Computed values

PBE+D3(BJ) predicts that rhombohedral BiSbSeTe2 (space group R3m) has a conventional cell volume (hexagonal axes, Z = 3) of 460.2 Å³.

MACE-MPA-0 (machine-learned potential) predicts that tetragonal ordered GaSb0.2As0.8 (space group I-4) has a volume of the unit cell (20 atoms) of 495.6 Å³.

r2SCAN meta-GGA predicts that tetragonal SrMg9Zn2 (space group I41/amd) has a unit cell volume of 1105 Å³ and a number of formula units Z of 4.

r2SCAN meta-GGA predicts that Ti2WRe (space group Fm-3m) has a conventional cell volume of 245.8 Å³, a number of atoms in the cell of 16 and a volume per atom of 15.36 Å³.

MS2 predicts that tetragonal Nb2IrRh (space group P4/mmm) has a cell volume (Z = 1) of 62.22 Å³ and a volume per atom of 15.56 Å³.

r2SCAN meta-GGA gives orthorhombic ZrAu (space group Cmcm) a conventional cell volume (8 atoms) of 163.0 Å³.

r2SCAN+rVV10 gives trigonal HgAsO3 (space group P-31m) a unit cell volume (Z = 2) of 155.9 Å³ and a volume per atom of 15.59 Å³.

PBE+D3(BJ) predicts that hexagonal ZnSiN2 (zinc silicon nitride) (space group P-6m2) has a conventional cell volume of 46.11 Å³, a number of atoms in the cell of 4 and a volume per atom of 11.53 Å³.

HSE06 hybrid DFT predicts that TiSiO4 (space group Cmcm) has a volume of the conventional unit cell of 261.8 Å³ and a number of formula units Z of 4.

DFT-LDA predicts that rutile-type tungsten dioxide has a cell volume V (Z = 2) of 64.89 Å³.

MACE-MPA-0 (machine-learned potential) gives LiMgAu2 (space group Cmmm) a unit-cell volume (8 atoms) of 133.9 Å³.

PET-OMat-S (machine-learned potential) predicts that tetragonal NbAu2Ag (space group P4/mmm) has a volume of the unit cell (4 atoms) of 71.19 Å³.

PET-MAD-S 1.6 (machine-learned potential) gives ordered Hf0.5Zr0.5O2 (space group P-4m2) a unit cell volume (6 atoms) of 67.24 Å³ and a volume per atom of 11.21 Å³.

r2SCAN meta-GGA predicts that orthorhombic ZrFe (space group Cmcm) has a unit-cell volume of 140.2 Å³, a number of formula units Z of 4 and a volume per atom of 17.52 Å³.

MACE-MPA-0 (machine-learned potential) gives Sn3P2 (space group Pn-3m) a unit cell volume (10 atoms) of 283.0 Å³ and a volume per atom of 28.30 Å³.

HSE06 hybrid DFT predicts that K2CdGeS4 (space group C2) has a unit-cell volume (16 atoms) of 441.2 Å³.

EAM (force field) predicts that cubic PdAl (space group P213) has a unit-cell volume (8 atoms) of 128.7 Å³.

HSE06+D3 predicts that orthorhombic SbAsSe3 (space group Pnma) has a cell volume of 482.6 Å³ and a number of atoms in the cell of 20.

r2SCAN meta-GGA predicts that tetragonal MgLaIrSi2 (space group I-4m2) has a unit cell volume of 186.4 Å³ and a number of formula units Z of 2.

DFT (PBEsol) predicts that triclinic In2AlGaSe6 (space group P1) has a unit-cell volume of 266.5 Å³, a number of formula units Z of 1 and a volume per atom of 26.65 Å³.

SevenNet-l3i5 (machine-learned potential) gives Cs2FBr (space group Fm-3m) a unit cell volume of 564.5 Å³, a number of formula units Z of 4 and a volume per atom of 35.28 Å³.

r2SCAN meta-GGA gives Cs2H2S (space group C2/c) a cell volume V (20 atoms) of 546.1 Å³.

r2SCAN meta-GGA predicts that monoclinic AgZn3Al (space group Cm) has a cell volume of 151.6 Å³ and a number of formula units Z of 2.

HSE06 hybrid DFT predicts that rhombohedral Mg2ScSbO6 (space group R3) has a cell volume (hexagonal axes, 30 atoms) of 328.8 Å³.

r2SCAN meta-GGA predicts that orthorhombic InGa2YSc2N6 (space group Amm2) has a conventional cell volume of 325.4 Å³ and a number of formula units Z of 2.

MACE-MPA-0 (machine-learned potential) predicts that monoclinic Hf3GeSi2N8 (space group Pm) has a unit cell volume of 191.8 Å³, a number of atoms in the cell of 14 and a volume per atom of 13.70 Å³.

DFT (PBEsol) predicts that wurtzite beryllium sulfide has a unit cell volume (4 atoms) of 56.65 Å³ and a volume per atom of 14.16 Å³.

r2SCAN meta-GGA predicts that cubic LiMgHgSb (space group F-43m) has a volume of the conventional unit cell of 349.4 Å³ and a number of atoms in the cell of 16.

r2SCAN meta-GGA predicts that triclinic ordered Al1.5Ga0.5SeSTe (space group P1) (remark: doubtful: two programs disagree under PBEsol) has a unit-cell volume (10 atoms) of 273.2 Å³.

r2SCAN meta-GGA predicts that tetragonal Ti3FeIr2 (space group P4/mmm) has a conventional cell volume of 86.16 Å³ and a number of formula units Z of 1.

HSE06 hybrid DFT predicts that cubic Si2C3H6 (space group Fd-3m) has a cell volume of 2950 Å³, a number of formula units Z of 16 and a volume per atom of 16.76 Å³.

DFT (PBE) gives Sc5Al2P7 (space group C2/m) a unit-cell volume (Z = 2) of 510.1 Å³.